DFT results

| formula | space group | functional | result |
|---|---|---|---|
| Sn2CuRh2 | Pmma | r2SCAN | N_4d(EF) of Rh in states/(eV·Rh atom) 0.60; N_3d(EF) of Cu in states/(eV·Cu atom) 0.089; N_5s(EF) of Sn in states/(eV·Sn atom) 0.044; N_5p(EF) of Sn in states/(eV·Sn atom) 0.34 |
| Y3ZrIr4 | P4/mmm | r2SCAN | N_4d(EF) of Y in states/(eV·Y atom) 0.19; N_4d(EF) of Zr in states/(eV·Zr atom) 0.45; N_5d(EF) of Ir in states/(eV·Ir atom) 0.41 |
| NiRh3Se8 | C2/m | r2SCAN+rVV10 | N_3d(EF) of Ni in states/(eV·Ni atom) 0.18; N_4d(EF) of Rh in states/(eV·Rh atom) 0.44; N_4p(EF) of Se in states/(eV·Se atom) 0.48 |
| In4CuRh3 | I4/mmm | r2SCAN | N_4d(EF) of Rh in states/(eV·Rh atom) 0.62; N_3d(EF) of Cu in states/(eV·Cu atom) 0.11; N_5s(EF) of In in states/(eV·In atom) 0.043; N_5p(EF) of In in states/(eV·In atom) 0.24 |
| Ti3Ni3PdAs4 | Pm | r2SCAN | N_3d(EF) of Ti in states/(eV·Ti atom) 0.44; N_3d(EF) of Ni in states/(eV·Ni atom) 0.19; N_4d(EF) of Pd in states/(eV·Pd atom) 0.070; N_4s(EF) of As in states/(eV·As atom) 0.005; N_4p(EF) of As in states/(eV·As atom) 0.066 |
| BaRhPdBi2 | P21/m | r2SCAN+rVV10 | N_5d(EF) of Ba in states/(eV·Ba atom) 0.49; N_4d(EF) of Rh in states/(eV·Rh atom) 0.74; N_4d(EF) of Pd in states/(eV·Pd atom) 0.36; N_6s(EF) of Bi in states/(eV·Bi atom) 0.056; N_6p(EF) of Bi in states/(eV·Bi atom) 0.57 |
| Ag2Mn2AlS6 | C2/m | r2SCAN | N_4d(EF) of Ag in states/(eV·Ag atom) 0.046; N_3d(EF) of Mn in states/(eV·Mn atom) 0.29; N_3p(EF) of Al in states/(eV·Al atom) 0.020; N_3p(EF) of S in states/(eV·S atom) 0.20 |
| BaCaZn2Ge2 | P-3m1 | r2SCAN | N_5d(EF) of Ba in states/(eV·Ba atom) 0.47; N_3d(EF) of Ca in states/(eV·Ca atom) 0.082; N_3d(EF) of Zn in states/(eV·Zn atom) 0.004; N_4s(EF) of Ge in states/(eV·Ge atom) 0.003; N_4p(EF) of Ge in states/(eV·Ge atom) 0.11 |
| Ga2Au4Mg3 | C2/m | r2SCAN | N_5d(EF) of Au in states/(eV·Au atom) 0.059; N_4s(EF) of Ga in states/(eV·Ga atom) 0.084; N_4p(EF) of Ga in states/(eV·Ga atom) 0.43 |
| ZrNb2P | Cmcm | r2SCAN | N_4d(EF) of Zr in states/(eV·Zr atom) 0.41; N_4d(EF) of Nb in states/(eV·Nb atom) 0.53; N_3p(EF) of P in states/(eV·P atom) 0.045 |
| Tl2CoTh6 | P-62m | r2SCAN | N_6d(EF) of Th in states/(eV·Th atom) 0.84; N_5f(EF) of Th in states/(eV·Th atom) 0.34; N_3d(EF) of Co in states/(eV·Co atom) 0.54; N_6s(EF) of Tl in states/(eV·Tl atom) 0.035; N_6p(EF) of Tl in states/(eV·Tl atom) 0.42 |
| ZnRh4Sr2Sb3 | P-4m2 | r2SCAN | N_4d(EF) of Sr in states/(eV·Sr atom) 0.51; N_4d(EF) of Rh in states/(eV·Rh atom) 0.76; N_3d(EF) of Zn in states/(eV·Zn atom) 0.013; N_5s(EF) of Sb in states/(eV·Sb atom) 0.040; N_5p(EF) of Sb in states/(eV·Sb atom) 0.59 |
| La3Rh2Ga3 | C2/m | r2SCAN | N_5d(EF) of La in states/(eV·La atom) 0.46; N_4f(EF) of La in states/(eV·La atom) 0.085; N_4d(EF) of Rh in states/(eV·Rh atom) 0.23; N_4s(EF) of Ga in states/(eV·Ga atom) 0.027; N_4p(EF) of Ga in states/(eV·Ga atom) 0.43 |
| ScAgCsTe3 | P2_1/m | r2SCAN+rVV10 | N_4d(EF) of Ag in states/(eV·Ag atom) 0.12; N_3d(EF) of Sc in states/(eV·Sc atom) 0.12; N_5s(EF) of Te in states/(eV·Te atom) 0.005; N_5p(EF) of Te in states/(eV·Te atom) 0.47 |
| Hf6P2N | C2/m | r2SCAN | N_5d(EF) of Hf in states/(eV·Hf atom) 0.56; N_3p(EF) of P in states/(eV·P atom) 0.056; N_2p(EF) of N in states/(eV·N atom) 0.063 |
| AlCaSi2 | P-3m1 | r2SCAN | N_3d(EF) of Ca in states/(eV·Ca atom) 0.19; N_3p(EF) of Al in states/(eV·Al atom) 0.022; N_3p(EF) of Si in states/(eV·Si atom) 0.14 |